Simulation summary

1. Rb2BaNpTe4 [P2/m]: r2SCAN+rVV10 shifted to the HSE06 gap refractive index for 589 nm light polarised at an angle of 11° to the a-axis 2.25, index of refraction at 589 nm for light polarized 29° from the c-axis 2.44, n (E ∥ b, λ = 589 nm) 2.96
2. C₂₀H₁₇F₅N₂O₂ [P1, No. 1]: r2SCAN+rVV10 shifted to the HSE06 gap index of refraction at 589 nm for light polarized 33° from the c-axis 1.59, refractive index for 589 nm light polarised at an angle of 22° to the a-axis 1.76, refractive index at 589 nm for light polarized at 17° to b 1.76
3. BaCaGe [P4/nmm, No. 129]: r2SCAN shifted to the HSE06 gap refractive index perpendicular to the c axis at 589 nm 4.26, refractive index n in the crystallographic c direction at λ = 589 nm 5.34
4. C20H20N2NiO10 [P-1]: r2SCAN+rVV10 shifted to the HSE06 gap refractive index for 589 nm light polarised at an angle of 22° to the a-axis 1.59, refractive index at 589 nm for light polarized at 51° to b 1.89, index of refraction at 589 nm for light polarized 33° from the c-axis 2.12
5. Na(BF₄)₂ [C2/m, No. 12]: r2SCAN+rVV10 shifted to the HSE06 gap n (E ∥ b, λ = 589 nm) 1.32, refractive index for 589 nm light polarised at an angle of 5° to the a-axis 1.38, n(589 nm) nearly ⊥ ab 1.93
6. C14H12CdN6O2S2 [P21/c]: r2SCAN+rVV10 shifted to the HSE06 gap index of refraction at 589 nm for light polarized 42° from the c-axis 1.66, n (E ∥ b, λ = 589 nm) 1.99, refractive index for 589 nm light polarised at an angle of 21° to the a-axis 1.99
7. C₁₂H₁₆Cl₄N₂Pd [C2/m, No. 12]: r2SCAN+rVV10 shifted to the HSE06 gap refractive index for 589 nm light polarised at an angle of 9° to the a-axis 1.58, n (E ∥ b, λ = 589 nm) 1.89, n(589 nm) nearly ⊥ ab 1.91
8. NbSBr₃ [C2/c, No. 15]: r2SCAN+rVV10 shifted to the HSE06 gap n (E ∥ b, λ = 589 nm) 2.41, refractive index for 589 nm light polarised at an angle of 38° to the a-axis 2.59, index of refraction at 589 nm for light polarized 29° from the c-axis 3.01
9. Ag₂Bi₂O₂SeS [P4mm, No. 99]: r2SCAN shifted to the HSE06 gap + SOC refractive index perpendicular to the c axis at 589 nm 4.05, refractive index n in the crystallographic c direction at λ = 589 nm 3.97
10. Na₃AuTe₂ [R3̄c, No. 167]: r2SCAN+rVV10 shifted to the HSE06 gap refractive index perpendicular to the c axis at 589 nm 2.23, refractive index n in the crystallographic c direction at λ = 589 nm 2.99
11. La₃PuO₄Cl₄ [Pmm2, No. 25]: r2SCAN shifted to the HSE06 gap index of refraction for a-polarized light (589 nm) 1.96, n (E ∥ b, λ = 589 nm) 1.97, refractive index n in the crystallographic c direction at λ = 589 nm 1.93
12. BaBi₂O₄ [C2/m, No. 12]: r2SCAN+rVV10 shifted to the HSE06 gap refractive index for 589 nm light polarised at an angle of 27° to the a-axis 2.20, index of refraction at 589 nm for light polarized 29° from the c-axis 2.23, n (E ∥ b, λ = 589 nm) 2.32
13. Na₃CoO₃ [P1̄, No. 2]: r2SCAN+U shifted to the HSE06 gap refractive index for 589 nm light polarised at an angle of 35° to the a-axis 1.68, refractive index for 589 nm light polarised at an angle of 55° to the a-axis 1.84, refractive index at 589 nm for light polarized at 30° to b 1.91
14. KBiMgI₆ [P312, No. 149]: r2SCAN shifted to the HSE06 gap + SOC refractive index perpendicular to the c axis at 589 nm 2.64, refractive index n in the crystallographic c direction at λ = 589 nm 2.47
15. CsAcGeO4 [P21/m]: r2SCAN shifted to the HSE06 gap n (E ∥ b, λ = 589 nm) 1.74, n(589 nm) nearly ⊥ ab 1.74, refractive index for 589 nm light polarised at an angle of 6° to the a-axis 1.78
16. NaAg₂HCl₄ [Fmm2, No. 42]: r2SCAN shifted to the HSE06 gap index of refraction for a-polarized light (589 nm) 1.94, n (E ∥ b, λ = 589 nm) 1.77, refractive index n in the crystallographic c direction at λ = 589 nm 1.86
17. FeV₂O₆ [P2₁/c, No. 14]: r2SCAN+U shifted to the HSE06 gap index of refraction at 589 nm for light polarized 14° from the c-axis 2.76, refractive index for 589 nm light polarised at an angle of 15° to the a-axis 2.94, n (E ∥ b, λ = 589 nm) 3.24
18. MgAl₂SnO₆ [R3, No. 146]: r2SCAN shifted to the HSE06 gap refractive index perpendicular to the c axis at 589 nm 1.83, refractive index n in the crystallographic c direction at λ = 589 nm 1.79
19. LaCrGeO5 [Pbam]: r2SCAN+U shifted to the HSE06 gap index of refraction for a-polarized light (589 nm) 1.99, n (E ∥ b, λ = 589 nm) 2.05, refractive index n in the crystallographic c direction at λ = 589 nm 2.04
20. C₁₄H₈N₆O₂ [P2₁/c, No. 14]: r2SCAN+rVV10 shifted to the HSE06 gap refractive index for 589 nm light polarised at an angle of 17° to the a-axis 2.04, n (E ∥ b, λ = 589 nm) 2.20, index of refraction at 589 nm for light polarized 27° from the c-axis 2.23
21. NaSrP₃O₉ [P1̄, No. 2]: r2SCAN shifted to the HSE06 gap refractive index for 589 nm light polarised at an angle of 33° to the a-axis 1.57, index of refraction at 589 nm for light polarized 39° from the c-axis 1.58, refractive index at 589 nm for light polarized at 39° to b 1.59
22. LiTl(BF₄)₂ [R3̄, No. 148]: r2SCAN shifted to the HSE06 gap refractive index perpendicular to the c axis at 589 nm 1.50, refractive index n in the crystallographic c direction at λ = 589 nm 1.49
23. Na₂AgSrF₈ [P1̄, No. 2]: r2SCAN shifted to the HSE06 gap refractive index for 589 nm light polarised at an angle of 37° to the a-axis 1.97, refractive index at 589 nm for light polarized at 30° to b 2.25, n(589 nm) nearly ⊥ ab 2.90
24. Sm₂TbYN₄ [P2/m, No. 10]: r2SCAN shifted to the HSE06 gap n(589 nm) nearly ⊥ ab 2.82, n (E ∥ b, λ = 589 nm) 2.83, refractive index for 589 nm light polarised at an angle of 4° to the a-axis 2.83
25. EuGaTeO6 [P-31c]: r2SCAN shifted to the HSE06 gap refractive index perpendicular to the c axis at 589 nm 1.92, refractive index n in the crystallographic c direction at λ = 589 nm 1.94
26. C₁₀H₁₆Ag₂Br₄N₄ [P2₁/c, No. 14]: r2SCAN+rVV10 shifted to the HSE06 gap index of refraction at 589 nm for light polarized 22° from the c-axis 1.76, n (E ∥ b, λ = 589 nm) 1.85, refractive index for 589 nm light polarised at an angle of 36° to the a-axis 1.87
27. CaSb₃O(PO₄)₃ [P2₁/m, No. 11]: r2SCAN shifted to the HSE06 gap refractive index for 589 nm light polarised at an angle of 34° to the a-axis 1.85, n (E ∥ b, λ = 589 nm) 1.96, index of refraction at 589 nm for light polarized 49° from the c-axis 1.98
28. Na3CaMg3AlF14 [R-3m]: r2SCAN shifted to the HSE06 gap refractive index perpendicular to the c axis at 589 nm 1.37, refractive index n in the crystallographic c direction at λ = 589 nm 1.38
29. (C₆H₁₀O₄N₂)Cl₂ [P1̄, No. 2]: r2SCAN+rVV10 shifted to the HSE06 gap index of refraction at 589 nm for light polarized 47° from the c-axis 1.58, refractive index at 589 nm for light polarized at 44° to b 1.87, refractive index for 589 nm light polarised at an angle of 45° to the a-axis 1.98
30. Sr₂ZnMnO₂S₂ [P3m1, No. 156]: r2SCAN shifted to the HSE06 gap refractive index perpendicular to the c axis at 589 nm 2.18, refractive index n in the crystallographic c direction at λ = 589 nm 2.03
31. Rb2MgBr4 [P21/m]: r2SCAN+rVV10 shifted to the HSE06 gap n (E ∥ b, λ = 589 nm) 1.68, refractive index at 589 nm nearly normal to the bc plane 1.68, index of refraction at 589 nm for light polarized 3° from the c-axis 1.69
32. Sc3SeI4Cl3 [P3m1]: r2SCAN+rVV10 shifted to the HSE06 gap refractive index perpendicular to the c axis at 589 nm 2.36, refractive index n in the crystallographic c direction at λ = 589 nm 2.19